First-principles data

Task: estimate the r²SCAN result for La2GaGe3 (space group Pmm2).
Answer: shortest Ga–Ge distance 2.48 angstrom, smallest germanium–germanium separation d_min 2.53 angstrom and shortest La–Ge distance 3.27 angstrom